{"formula": "DyCdGa", "sg": "P-62m", "xc": "HSE06", "intrinsic electrical conductivity divided by the relaxation time at room temperature [×10¹⁸ per Ω m s]": 73, "intrinsic electrical conductivity divided by the relaxation time at 600 K [×10¹⁸ per Ω m s]": 72, "intrinsic electrical conductivity divided by the relaxation time at 900 K [×10¹⁸ per Ω m s]": 73}
{"formula": "TlAgSe", "sg": "Pnma", "xc": "HSE06+SOC", "intrinsic electrical conductivity divided by the relaxation time at 600 K [×10¹⁸ per Ω m s]": 0.00060, "intrinsic electrical conductivity divided by the relaxation time at 900 K [×10¹⁸ per Ω m s]": 0.029}
{"formula": "Ag2CdGeTeSe3", "sg": "Cm", "xc": "r²SCAN+SOC", "remark": "The undoped crystal's own electrons and holes change the coefficient by 10 μV/K or more up to 10¹⁸ per cm³ at 300 K, up to 10¹⁹ at 600 K and up to 10²⁰ at 900 K, and the second set's often at heavier doping and lower temperature too. Those values, of which some even have their sign reversed, hang on the gap, and on giving electrons and holes the same relaxation time. r2SCAN usually makes a gap too narrow. HSE06 gives these bands a gap of 0.65 eV", "undoped σ/τ along the least conducting axis at room temperature [×10¹⁸ per Ω m s]": 0.032, "undoped σ/τ along the least conducting axis at 600 K [×10¹⁸ per Ω m s]": 0.47, "undoped σ/τ along the least conducting axis at 900 K [×10¹⁸ per Ω m s]": 1.4}
{"formula": "Y4SnTe4", "sg": "C2/m", "xc": "HSE06+SOC", "electrical conductivity per relaxation time σ/τ of the undoped material in its most conductive direction at room temperature [×10¹⁸ per Ω m s]": 25, "electrical conductivity per relaxation time σ/τ of the undoped material in its most conductive direction at 600 K [×10¹⁸ per Ω m s]": 27, "electrical conductivity per relaxation time σ/τ of the undoped material in its most conductive direction at 900 K [×10¹⁸ per Ω m s]": 32, "σ/τ (no doping, second principal direction, T = 300 K) [×10¹⁸ per Ω m s]": 12, "σ/τ (no doping, second principal direction, T = 600 K) [×10¹⁸ per Ω m s]": 13, "σ/τ (no doping, second principal direction, T = 900 K) [×10¹⁸ per Ω m s]": 16}
{"formula": "HfGeSe", "sg": "P4/nmm", "xc": "r²SCAN+SOC", "remark": "The undoped crystal's own electrons and holes change the coefficient by 10 μV/K or more up to 10²⁰ per cm³ at 300 K, up to 10²¹ at 600 K and up to 10²¹ at 900 K, and the second set's often at heavier doping and lower temperature too. Those values hang on the overlap, and on giving electrons and holes the same relaxation time. r2SCAN can close a real gap. HSE06 gives these bands no gap", "intrinsic electrical conductivity divided by the relaxation time at room temperature [×10¹⁸ per Ω m s]": 82, "intrinsic electrical conductivity divided by the relaxation time at 600 K [×10¹⁸ per Ω m s]": 130, "intrinsic electrical conductivity divided by the relaxation time at 900 K [×10¹⁸ per Ω m s]": 170}
{"formula": "BaMg5Si3", "sg": "Cmcm", "xc": "HSE06+SOC", "intrinsic a-axis conductivity normalised by the relaxation time τ at room temperature [×10¹⁸ per Ω m s]": 0.49, "intrinsic a-axis conductivity normalised by the relaxation time τ at 600 K [×10¹⁸ per Ω m s]": 3.3, "intrinsic a-axis conductivity normalised by the relaxation time τ at 900 K [×10¹⁸ per Ω m s]": 9.0, "σb/τ (undoped, 300 K) [×10¹⁸ per Ω m s]": 1.1, "σb/τ (undoped, 600 K) [×10¹⁸ per Ω m s]": 5.4, "σb/τ (undoped, 900 K) [×10¹⁸ per Ω m s]": 11}
{"formula": "Cu2ZnSnS4", "sg": "P-42m", "xc": "HSE06+SOC", "intrinsic electrical conductivity divided by the relaxation time at 600 K [×10¹⁸ per Ω m s]": 0.00042, "intrinsic electrical conductivity divided by the relaxation time at 900 K [×10¹⁸ per Ω m s]": 0.020}
{"formula": "La5GaTe8", "sg": "I-4", "xc": "HSE06+SOC", "intrinsic a-axis conductivity normalised by the relaxation time τ at 900 K [×10¹⁸ per Ω m s]": 0.0017, "conductivity-to-relaxation-time ratio (undoped, c direction, 900 K) [×10¹⁸ per Ω m s]": 0.00078}
{"formula": "CuHg2GaS4", "sg": "I-4", "xc": "r²SCAN+SOC", "remark": "The undoped crystal's own electrons and holes change the coefficient by 10 μV/K or more up to 10¹⁸ per cm³ at 300 K, up to 10²⁰ at 600 K and up to 10²⁰ at 900 K, and the second set's often at heavier doping and lower temperature too. Those values, of which some even have their sign reversed, hang on the gap, and on giving electrons and holes the same relaxation time. r2SCAN usually makes a gap too narrow. HSE06 gives these bands a gap of 0.97 eV", "intrinsic electrical conductivity divided by the relaxation time at room temperature [×10¹⁸ per Ω m s]": 0.075, "intrinsic electrical conductivity divided by the relaxation time at 600 K [×10¹⁸ per Ω m s]": 0.76, "intrinsic electrical conductivity divided by the relaxation time at 900 K [×10¹⁸ per Ω m s]": 2.0}
{"formula": "BaAg2Se2", "sg": "P-3m1", "xc": "HSE06+SOC", "intrinsic electrical conductivity divided by the relaxation time at 900 K [×10¹⁸ per Ω m s]": 0.00035}
{"formula": "K3AuO", "sg": "Pm-3m", "xc": "r²SCAN+SOC", "remark": "The undoped crystal's own electrons and holes change the coefficient by 10 μV/K or more up to 10¹⁹ per cm³ at 600 K and up to 10²⁰ at 900 K, and the second set's often at heavier doping and lower temperature too. Those values, of which some even have their sign reversed, hang on the gap, and on giving electrons and holes the same relaxation time. r2SCAN usually makes a gap too narrow. HSE06 gives these bands a gap of 1.39 eV", "intrinsic electrical conductivity divided by the relaxation time at 600 K [×10¹⁸ per Ω m s]": 0.059, "intrinsic electrical conductivity divided by the relaxation time at 900 K [×10¹⁸ per Ω m s]": 0.76}
{"formula": "Zr2SeS3", "sg": "C2/m", "xc": "HSE06+SOC", "intrinsic electrical conductivity divided by the relaxation time at 600 K [×10¹⁸ per Ω m s]": 3.9e-05, "intrinsic electrical conductivity divided by the relaxation time at 900 K [×10¹⁸ per Ω m s]": 0.0046}
{"formula": "La3SnO6", "sg": "Cmc2_1", "xc": "r²SCAN+SOC", "remark": "The undoped crystal's own electrons and holes change the coefficient by 10 μV/K or more up to 10²⁰ per cm³ at 300 K, up to 10²⁰ at 600 K and up to 10²¹ at 900 K, and the second set's often at heavier doping and lower temperature too. Those values, of which some even have their sign reversed, hang on the overlap, and on giving electrons and holes the same relaxation time. r2SCAN can close a real gap. HSE06 gives these bands no gap", "intrinsic electrical conductivity divided by the relaxation time at room temperature [×10¹⁸ per Ω m s]": 30, "intrinsic electrical conductivity divided by the relaxation time at 600 K [×10¹⁸ per Ω m s]": 33, "intrinsic electrical conductivity divided by the relaxation time at 900 K [×10¹⁸ per Ω m s]": 34}
{"formula": "CsGeTaS5", "sg": "P-1", "xc": "HSE06+SOC", "electrical conductivity per relaxation time σ/τ of the undoped material in its most conductive direction at 900 K [×10¹⁸ per Ω m s]": 0.00092, "σ/τ (no doping, second principal direction, T = 900 K) [×10¹⁸ per Ω m s]": 0.00016, "undoped σ/τ along the least conducting axis at 900 K [×10¹⁸ per Ω m s]": 7.8e-05}
{"formula": "Cu2O", "sg": "Imma", "xc": "r²SCAN+SOC", "remark": "The undoped crystal's own electrons and holes change the coefficient by 10 μV/K or more up to 10²⁰ per cm³ at 300 K, up to 10²¹ at 600 K and up to 10²¹ at 900 K, and the second set's often at heavier doping and lower temperature too. Those values, of which some even have their sign reversed, hang on the overlap, and on giving electrons and holes the same relaxation time. r2SCAN can close a real gap. HSE06 gives these bands a gap of 0.80 eV", "intrinsic a-axis conductivity normalised by the relaxation time τ at room temperature [×10¹⁸ per Ω m s]": 3.4, "intrinsic a-axis conductivity normalised by the relaxation time τ at 600 K [×10¹⁸ per Ω m s]": 7.7, "intrinsic a-axis conductivity normalised by the relaxation time τ at 900 K [×10¹⁸ per Ω m s]": 13, "σb/τ (undoped, 300 K) [×10¹⁸ per Ω m s]": 2.6, "σb/τ (undoped, 600 K) [×10¹⁸ per Ω m s]": 6.0, "σb/τ (undoped, 900 K) [×10¹⁸ per Ω m s]": 10}
{"formula": "BaLaCuSe3", "sg": "Cmcm", "xc": "r²SCAN+SOC", "intrinsic electrical conductivity divided by the relaxation time at 900 K [×10¹⁸ per Ω m s]": 0.0012}
{"formula": "Ag2BeGeO4", "sg": "I-4", "xc": "r²SCAN+SOC", "remark": "The undoped crystal's own electrons and holes change the coefficient by 10 μV/K or more up to 10¹⁹ per cm³ at 900 K, and the second set's often at heavier doping and lower temperature too. Those values, of which some even have their sign reversed, hang on the gap, and on giving electrons and holes the same relaxation time. r2SCAN usually makes a gap too narrow. HSE06 gives these bands a gap of 2.16 eV", "intrinsic a-axis conductivity normalised by the relaxation time τ at 600 K [×10¹⁸ per Ω m s]": 0.0011, "intrinsic a-axis conductivity normalised by the relaxation time τ at 900 K [×10¹⁸ per Ω m s]": 0.048, "conductivity-to-relaxation-time ratio (undoped, c direction, 600 K) [×10¹⁸ per Ω m s]": 0.00095, "conductivity-to-relaxation-time ratio (undoped, c direction, 900 K) [×10¹⁸ per Ω m s]": 0.042}
{"formula": "YBiO4", "sg": "C2/c", "xc": "r²SCAN+SOC", "remark": "The undoped crystal's own electrons and holes change the coefficient by 10 μV/K or more up to 10¹⁸ per cm³ at 900 K, and the second set's often at heavier doping and lower temperature too. Those values hang on the gap, and on giving electrons and holes the same relaxation time. r2SCAN usually makes a gap too narrow. HSE06 gives these bands a gap of 2.27 eV", "intrinsic electrical conductivity divided by the relaxation time at 900 K [×10¹⁸ per Ω m s]": 0.0043}
{"formula": "4H-SnSe2", "xc": "HSE06+SOC", "intrinsic a-axis conductivity normalised by the relaxation time τ at 600 K [×10¹⁸ per Ω m s]": 0.00071, "intrinsic a-axis conductivity normalised by the relaxation time τ at 900 K [×10¹⁸ per Ω m s]": 0.037, "conductivity-to-relaxation-time ratio (undoped, c direction, 600 K) [×10¹⁸ per Ω m s]": 0.00057, "conductivity-to-relaxation-time ratio (undoped, c direction, 900 K) [×10¹⁸ per Ω m s]": 0.028}
{"formula": "Sb2SeS2", "sg": "C2/m", "xc": "r²SCAN+SOC", "remark": "The undoped crystal's own electrons and holes change the coefficient by 10 μV/K or more up to 10¹⁸ per cm³ at 900 K, and the second set's often at heavier doping and lower temperature too. Those values hang on the gap, and on giving electrons and holes the same relaxation time. r2SCAN usually makes a gap too narrow. HSE06 gives these bands a gap of 1.36 eV", "intrinsic electrical conductivity divided by the relaxation time at 600 K [×10¹⁸ per Ω m s]": 0.00026, "intrinsic electrical conductivity divided by the relaxation time at 900 K [×10¹⁸ per Ω m s]": 0.015}
{"formula": "BiAsSe3", "sg": "P21/m", "xc": "r²SCAN+SOC", "remark": "The undoped crystal's own electrons and holes change the coefficient by 10 μV/K or more up to 10¹⁸ per cm³ at 300 K, up to 10¹⁹ at 600 K and up to 10²⁰ at 900 K, and the second set's often at heavier doping and lower temperature too. Those values hang on the gap, and on giving electrons and holes the same relaxation time. r2SCAN usually makes a gap too narrow. HSE06 gives these bands a gap of 0.30 eV", "electrical conductivity per relaxation time σ/τ of the undoped material in its most conductive direction at room temperature [×10¹⁸ per Ω m s]": 0.11, "electrical conductivity per relaxation time σ/τ of the undoped material in its most conductive direction at 600 K [×10¹⁸ per Ω m s]": 1.3, "electrical conductivity per relaxation time σ/τ of the undoped material in its most conductive direction at 900 K [×10¹⁸ per Ω m s]": 4.0, "σ/τ (no doping, second principal direction, T = 300 K) [×10¹⁸ per Ω m s]": 0.074, "σ/τ (no doping, second principal direction, T = 600 K) [×10¹⁸ per Ω m s]": 0.94, "σ/τ (no doping, second principal direction, T = 900 K) [×10¹⁸ per Ω m s]": 2.7}
{"formula": "Ge3Te2Se", "sg": "C2/m", "xc": "r²SCAN+SOC", "remark": "The undoped crystal's own electrons and holes change the coefficient by 10 μV/K or more up to 10¹⁸ per cm³ at 300 K, up to 10¹⁹ at 600 K and up to 10²⁰ at 900 K, and the second set's often at heavier doping and lower temperature too. Those values hang on the gap, and on giving electrons and holes the same relaxation time. r2SCAN usually makes a gap too narrow. HSE06 gives these bands a gap of 0.31 eV", "undoped σ/τ along the least conducting axis at room temperature [×10¹⁸ per Ω m s]": 0.36, "undoped σ/τ along the least conducting axis at 600 K [×10¹⁸ per Ω m s]": 2.9, "undoped σ/τ along the least conducting axis at 900 K [×10¹⁸ per Ω m s]": 8.7}
{"formula": "SnP3", "sg": "R-3m", "xc": "HSE06+SOC", "intrinsic electrical conductivity divided by the relaxation time at room temperature [×10¹⁸ per Ω m s]": 300, "intrinsic electrical conductivity divided by the relaxation time at 600 K [×10¹⁸ per Ω m s]": 300, "intrinsic electrical conductivity divided by the relaxation time at 900 K [×10¹⁸ per Ω m s]": 300}
{"formula": "Ba2RhTeO6", "sg": "R-3m", "xc": "r²SCAN+SOC", "remark": "The undoped crystal's own electrons and holes change the coefficient by 10 μV/K or more up to 10¹⁸ per cm³ at 900 K, and the second set's often at heavier doping and lower temperature too. Those values hang on the gap, and on giving electrons and holes the same relaxation time. r2SCAN usually makes a gap too narrow. HSE06 gives these bands a gap of 1.47 eV", "intrinsic electrical conductivity divided by the relaxation time at 600 K [×10¹⁸ per Ω m s]": 0.0031, "intrinsic electrical conductivity divided by the relaxation time at 900 K [×10¹⁸ per Ω m s]": 0.076}
{"formula": "BiScO4", "sg": "P2/c", "xc": "r²SCAN+SOC", "electrical conductivity per relaxation time σ/τ of the undoped material in its most conductive direction at 900 K [×10¹⁸ per Ω m s]": 0.00084, "σ/τ (no doping, second principal direction, T = 900 K) [×10¹⁸ per Ω m s]": 0.00083, "undoped σ/τ along the least conducting axis at 900 K [×10¹⁸ per Ω m s]": 0.00039}
{"formula": "InBi", "sg": "P4/nmm", "xc": "HSE06+SOC", "intrinsic a-axis conductivity normalised by the relaxation time τ at room temperature [×10¹⁸ per Ω m s]": 77, "intrinsic a-axis conductivity normalised by the relaxation time τ at 600 K [×10¹⁸ per Ω m s]": 83, "intrinsic a-axis conductivity normalised by the relaxation time τ at 900 K [×10¹⁸ per Ω m s]": 93, "conductivity-to-relaxation-time ratio (undoped, c direction, 300 K) [×10¹⁸ per Ω m s]": 39, "conductivity-to-relaxation-time ratio (undoped, c direction, 600 K) [×10¹⁸ per Ω m s]": 41, "conductivity-to-relaxation-time ratio (undoped, c direction, 900 K) [×10¹⁸ per Ω m s]": 46}
{"formula": "Ca2Zn2As3", "sg": "C2/m", "xc": "r²SCAN+SOC", "remark": "The undoped crystal's own electrons and holes change the coefficient by 10 μV/K or more up to 10¹⁸ per cm³ at 600 K and up to 10¹⁹ at 900 K, and the second set's often at heavier doping and lower temperature too. Those values hang on the gap, and on giving electrons and holes the same relaxation time. r2SCAN usually makes a gap too narrow. HSE06 gives these bands a gap of 0.80 eV", "intrinsic electrical conductivity divided by the relaxation time at room temperature [×10¹⁸ per Ω m s]": 0.00022, "intrinsic electrical conductivity divided by the relaxation time at 600 K [×10¹⁸ per Ω m s]": 0.067, "intrinsic electrical conductivity divided by the relaxation time at 900 K [×10¹⁸ per Ω m s]": 0.53}
{"formula": "α-NaSbS2", "xc": "HSE06+SOC", "intrinsic electrical conductivity divided by the relaxation time at 900 K [×10¹⁸ per Ω m s]": 0.00063}
{"formula": "Cu2ZnSiTeSe3", "sg": "Cm", "xc": "HSE06+SOC", "electrical conductivity per relaxation time σ/τ of the undoped material in its most conductive direction at 900 K [×10¹⁸ per Ω m s]": 0.0028, "σ/τ (no doping, second principal direction, T = 900 K) [×10¹⁸ per Ω m s]": 0.0017, "undoped σ/τ along the least conducting axis at 900 K [×10¹⁸ per Ω m s]": 0.0013}
{"formula": "P2TeSe6", "sg": "R3", "xc": "r²SCAN+SOC", "remark": "The undoped crystal's own electrons and holes change the coefficient by 10 μV/K or more up to 10¹⁸ per cm³ at 900 K, and the second set's often at heavier doping and lower temperature too. Those values hang on the gap, and on giving electrons and holes the same relaxation time. r2SCAN usually makes a gap too narrow. HSE06 gives these bands a gap of 1.58 eV", "intrinsic a-axis conductivity normalised by the relaxation time τ at 600 K [×10¹⁸ per Ω m s]": 4.5e-05, "intrinsic a-axis conductivity normalised by the relaxation time τ at 900 K [×10¹⁸ per Ω m s]": 0.0047, "conductivity-to-relaxation-time ratio (undoped, c direction, 600 K) [×10¹⁸ per Ω m s]": 3.3e-05, "conductivity-to-relaxation-time ratio (undoped, c direction, 900 K) [×10¹⁸ per Ω m s]": 0.0034}
{"formula": "Y6NiBr10", "sg": "P-1", "xc": "r²SCAN+SOC", "remark": "The undoped crystal's own electrons and holes change the coefficient by 10 μV/K or more up to 10¹⁹ per cm³ at 600 K and up to 10²⁰ at 900 K, and the second set's often at heavier doping and lower temperature too. Those values, of which some even have their sign reversed, hang on the gap, and on giving electrons and holes the same relaxation time. r2SCAN usually makes a gap too narrow. HSE06 gives these bands a gap of 0.86 eV", "intrinsic electrical conductivity divided by the relaxation time at room temperature [×10¹⁸ per Ω m s]": 4e-05, "intrinsic electrical conductivity divided by the relaxation time at 600 K [×10¹⁸ per Ω m s]": 0.033, "intrinsic electrical conductivity divided by the relaxation time at 900 K [×10¹⁸ per Ω m s]": 0.36}
{"formula": "AgCuGa2Se4", "sg": "I-4", "xc": "HSE06+SOC", "intrinsic electrical conductivity divided by the relaxation time at 900 K [×10¹⁸ per Ω m s]": 0.0018}